DFT-r2SCAN predicts that marcasite iron(II) disulfide in Pnnm (pressurized to 2 GPa) has a largest S–ligand distance in the first coordination shell of 2.238 Å and a volumetric strain of -1.235 %.